ZnSn0.125Ge0.875As2 in I-42d, No. 122, random alloy by HSE06 => theoretical band gap E_g 1.03 eV
PuTiO5 in C2/m by r²SCAN => theoretical band gap E_g 1.08 eV
MoW3Se4S4 in P-6m2, No. 187 by r2SCAN+rVV10 => theoretical band gap E_g 0.87 eV
C14H10O2 in P-1, No. 2 by HSE06 => theoretical band gap E_g 3.33 eV
K3Mg2F7 in I4/mmm by HSE06 => theoretical band gap E_g 9.01 eV
AlPoCl in Pnnm by HSE06 => theoretical band gap E_g 3.03 eV
C7H13N3O3 in P21 by r2SCAN+rVV10 => theoretical band gap E_g 5.09 eV
Mn5VP6O24 in P1, No. 1 by HSE06 => theoretical band gap E_g 2.10 eV
ZrCaK2S4 in P2/m, No. 10 by evGW0@r2SCAN => theoretical band gap E_g 2.97 eV
AlGaNAs in Pmn21, No. 31, (100) slab, 6.9 Å thick film by HISS => theoretical band gap E_g 2.43 eV
CrMgF4 in C2/c, No. 15 by HSE06 => theoretical band gap E_g 4.54 eV
Nb3Al2C in P4132 by HSE06 => theoretical band gap E_g 0.00 eV
Ta3Cs2Cl9 in C2/m, No. 12 by r2SCAN+rVV10 => theoretical band gap E_g 1.49 eV
Ag2RbKO4 in Amm2, No. 38 by r2SCAN0 => theoretical band gap E_g 3.57 eV
Rb2PuBr4Cl2 in C2/m by HSE06 => theoretical band gap E_g 2.33 eV
FrAgF5 in C2/m by r2SCAN+D3(BJ) => theoretical band gap E_g 0.00 eV
LiRbTeS3 in Cmcm, No. 63 by HSE06 => theoretical band gap E_g 0.31 eV
Ga3IrTi2 in R-3m, No. 166, at the lattice parameters of Hf2IrGa3 by HSEsol => theoretical band gap E_g 0.00 eV
Al3Mg3N5 in R3m, No. 160 by HSE06 => theoretical band gap E_g 2.80 eV